Simulation summary

Ni2LaAs2 [Fmmm] by PBEsol+DMFT -> electronic heat capacity coefficient γ 6.355 mJ/(mol K²)
Ni5Pt3 [P4/mmm] by PBEsol+DMFT -> electronic heat capacity coefficient γ 71.408 mJ/(mol K²)